First-principles data

Q: What does linear response in PBEsol give for LaThBeSi₃ (Pmm2, #25)?
A: The electron-phonon interaction constant λ is 0.32.

Task: estimate the r2SCAN+U result for MgFeMo2O8 (C2/m).
Answer: calculated smallest direct band-gap energy Eg,dir 2.51 eV

Task: estimate the DFT-PBE result for CrO₂Cl₂ (Pmmn, #59).
Answer: density 1.52 g cm⁻³, formation energy with respect to competing phases -61 meV/atom and crystal binding energy relative to isolated atoms 3.93 eV atom⁻¹

Task: estimate the r2SCAN+rVV10 result for FeTeBr₇ (P1, #1).
Answer: total magnetic moment per atom 0.00 μ_B/atom

Q: What does r2SCAN+rVV10 give for TiBr₃ (P1̄, #2)?
A: The density is 4.26 g cm⁻³ and the crystal binding energy relative to isolated atoms is 3.78 eV atom⁻¹.
When TiBr3 (phase not stated) is measured, the density is 4.24 g/cm³ (293 K, pycnometry) and the cohesive energy is 3.41 eV per atom (heats of formation).

Q: What does DFT-r2SCAN give for RbNbO₃ (R3m, #160)?
A: The density is 5.48 g cm⁻³, the formation energy with respect to competing phases is 28 meV/atom and the crystal binding energy relative to isolated atoms is 5.84 eV atom⁻¹.

Q: What does DFT-r2SCAN give for Li₃Au₂As₂ (R3̄m, #166)?
A: The density is 7.36 g cm⁻³, the crystal binding energy relative to isolated atoms is 2.99 eV atom⁻¹ and the electronic DOS g(EF) is 0.28 per eV per atom.

Q: What does DFT-r2SCAN give for BaPtSn (Pnma, #62)?
A: The K0 is 64 GPa.

Q: What does DFT-PBE give for BiAsO₃ (P2₁/m, #11)?
A: The density is 7.13 g cm⁻³, the formation energy with respect to competing phases is 41 meV/atom and the crystal binding energy relative to isolated atoms is 4.17 eV atom⁻¹.

Task: estimate the r2SCAN, of the electrons alone, at long wavelengths result for PmTaO₄ (C2/c, #15).
Answer: index of refraction (n) 2.071 and optical birefringence 0.106

Task: estimate the r2SCAN+rVV10 result for GaAsO₃ (Pnma, #62).
Answer: K0 146 GPa

Q: What does DFT-r2SCAN give for matlockite-type SrIF?
A: The K is 17 GPa, the shear modulus G is 13 GPa and the Young modulus is 31 GPa.

Q: What does DD-r2SCANH with spin-orbit coupling give for Na₃Bi₂(PO₄)₃ (P6₃/m, #176)?
A: The calculated E_gap is 5.49 eV.

Task: estimate the DFT-r2SCAN result for NbAl₂ (P6/mmm, #191).
Answer: density of states within about 0.2 eV of the Fermi energy 0.597 states/eV per atom, avg. Fermi velocity vF 4.328 10⁵ m/s, orientationally averaged unscreened plasma frequency 4.784 eV, Drude ħω_p (ab-plane component) 4.688 eV, intraband plasma energy for polarisation parallel to the c axis 4.972 eV and product of resistivity and electron mean free path, averaged over directions 11.37 10⁻¹⁶ Ω m²

Task: estimate the optB86b-vdW result for NH₄(Cl₂)Cl (P4/nmm, #129).
Answer: heat of formation -0.54 eV atom⁻¹

Q: What does phonons alone in PBEsol, at 300 K give for NaTi2O2N (P-3m1)?
A: The 300 K mean free path of conduction electrons is 2.8 nm.